DFT (r2SCAN) predicts that ZrGa2-type Al2Ti has a unit cell volume of 188.6 Å³, a number of atoms in the cell of 12 and a volume per atom of 15.72 Å³. DFT (PBEsol) gives SSeTi2 (P-3m1) a unit cell volume of 245.7 Å³, a number of atoms in the cell of 16 and a volume per atom of 15.35 Å³.